Zr3Rh2Ir [Cmmm] by r2SCAN meta-GGA -> volume 17.7 Å³/atom
rhombohedral NaBiO3 (0001)/cubic Si (110) by r2SCAN+rVV10 with HSE06 band edges -> valence offset (film less substrate) -2.61 eV, conduction offset (film less substrate) -1.09 eV
triclinic Rb2LuGaBr3Cl3 [P1] by DFT (PBEsol) (remark: doubtful: the cell and its end members may not have kept one structure) -> energy of mixing from Rb2LuGaBr6 and Rb2LuGaCl6 in the R-3 structure -2.893 meV/atom
triclinic Cs2In2(Te4O10)(TeO3)2(012) surface [P-1], O-terminated, with a half-occupied layer of Te and Cs beneath, from the bulk band edges by HSE06 hybrid DFT -> surface ionization energy 6.65 eV